First-principles data

| Formula | Space group | Method | Remark | Result | experiment |
|---|---|---|---|---|---|
| Na10SnW3S16 | I-4 | r²SCAN | - | mass per unit volume 3.13 g/cm³; formation energy with respect to competing phases 27 meV atom⁻¹; cohesion energy 3.85 eV/atom | - |
| LaRh₂Bi₂ | P4/nmm | r²SCAN | - | mass per unit volume 10.7 g/cm³ | - |
| Sr₇Cu₈InO₁₆ | I4̄m2 | r2SCAN+U | - | mass per unit volume 5.96 g/cm³; formation energy with respect to competing phases 51 meV atom⁻¹; electronic DOS g(E_F) 0.11 per eV per atom | - |
| MoTe₂ (molybdenum ditelluride) | P6̄m2 | r2SCAN+rVV10 | - | mass per unit volume 7.32 g/cm³ | MoTe2 (hexagonal, P63/mmc): density 7.7 g/cm³ (298 K) |
| Mg₁₅Hf₄₈MnN₁₆ | Fmm2 | r²SCAN | - | mass per unit volume 10.82 g/cm³; formation energy with respect to competing phases 97 meV atom⁻¹; cohesion energy 5.88 eV/atom; electronic DOS g(E_F) 0.52 per eV per atom | - |
| CrMnGa | I4mm | r²SCAN | elastically unstable | mass per unit volume 6.85 g/cm³ | - |
| Sr2MnWO6 | P21/c | r2SCAN+U | - | mass per unit volume 6.53 g/cm³; formation energy with respect to competing phases -43 meV atom⁻¹ | Sr2MnWO6 (cubic, (NH4)3FeF6 type, Fm-3m): density 6.59 g/cm³ (calculated from lattice constant) |
| CaNi₂Ge₂ | I4/mmm | GGA-PBEsol | - | mass per unit volume 6.25 g/cm³; electronic DOS g(E_F) 0.61 per eV per atom | - |
| a-Si₃₁.₉Sc₆.₁O₄₀.₃N₂₁.₇ | - | a learned potential | - | ρ_mass 2.766 g/cm³; number density n 78.651 atoms/nm³; average cation CN 4.227 | - |
| a-Al₃₁.₇B₁₂.₃O₃₅.₈N₂₀.₁ | - | r2SCAN+rVV10 | a learned potential made the glass | mass density ρ_m 2.872 g/cm³; Young's modulus (Y) 159.097 GPa; mean coordination of the cations 3.977; average bond distance 1.754 Å; formation energy per atom -2.324 eV/atom | - |
| Na₂V₆C₁₁ | Fmmm | r²SCAN | - | mass per unit volume 3.85 g/cm³; formation energy with respect to competing phases 116 meV atom⁻¹; cohesion energy 6.26 eV/atom; electronic DOS g(E_F) 0.43 per eV per atom | - |
| TlTaO₃ | Pm3̄m | GGA-PBEsol | - | mass per unit volume 10.97 g/cm³; formation energy with respect to competing phases 77 meV atom⁻¹ | - |
| a-Zr-Ga-Ti-O (cation ratio Zr:Ga:Ti = 65:24:11) | - | r2SCAN+rVV10 | a learned potential made the glass | mass density ρ_m 5.261 g/cm³; Young's modulus (Y) 130.483 GPa; mean coordination of the cations 5.995; average bond distance 2.070 Å; formation energy per atom -3.261 eV/atom | - |
| amorphous As19Si18Sb5Se58 | - | r2SCAN+rVV10 | a learned potential made the glass | dens. 3.91 g/cm³ | - |